Fe3K (R-3m) by r2SCAN -> total magnetic moment 0.00 μB per formula unit
LaTeF (P-6m2) by r2SCAN -> net magnetic moment 0.00 μB/formula unit
LiPbTiH6 (F-43m) by r2SCAN (remark: another spin order may be lower) -> net magnetic moment 0.80 μB/formula unit
Ce2Rh3Ge5 (Ibam) by r2SCAN (remark: the magnetic order is undecided) -> net moment per formula unit 0.25 μB
Ba3Ti3O12B2 (P31m) by r2SCAN -> net moment per formula unit 0.00 μB
LaPtAlO6 (P312) by r2SCAN -> M_tot per f.u. 0.00 Bohr magnetons
Be2PoSe (I-42d) by HSE06 -> total spin moment 0.00 μB/formula unit
InRhHf2 (P4/mmm) by r2SCAN (remark: the magnetic order is undecided) -> magnetic moment 0.6 μB per formula unit